Calculated properties

r2SCAN+SOC predicts that ordered SrTe$_{0.8}$S$_{0.2}$ (space group I4/mmm, No. 139) has an intrinsic thermopower at 900 K of -384 μV/K. r2SCAN+rVV10 gives skutterudite Ir$_2$Sn$_3$Te$_3$ an electron effective mass of 0.34 mₑ. r2SCAN meta-GGA predicts that Ta6MoPd (space group I4/mmm) has a spectral extent of optical hyperbolicity of 0.00 eV and an average imaginary part of the interband relative permittivity (800–2500 nm) of 58. DFT-LDA predicts that Bi$_2$Sr$_4$O (space group I4mm, No. 107) (remark: doubtful) has a direction-averaged optical dielectric constant of 12.19 and a zero-frequency electronic refractive index (directional average) of 3.491. When MoSi2 (I4/mmm) is measured, the bulk modulus is 191.8 GPa (tetragonal, sample density 5.991 g/cm3, about 96% dense). r2SCAN+D3 predicts that α-MoSi2 (space group I4/mmm) has a bulk modulus K of 228 GPa. r2SCAN+rVV10 predicts that Co(0001) deposited on β-NaFeO2-structured LiGaO$_2$(100) has an interface distance d$_{int}$ of 1.86 Å. r2SCAN meta-GGA predicts that FeSc$_3$Ca (space group Pm$\bar{3}$m, No. 221) has an interband ε$_2$ at 3 eV of 9.8 and an interband ε$_2$ at 5 eV of 4.7. HLE16 predicts that SnCaS$_2$ (space group P4/mmm, No. 123) (remark: doubtful) has a direction-averaged optical dielectric constant of 11.24 and a zero-frequency electronic refractive index (directional average) of 3.352.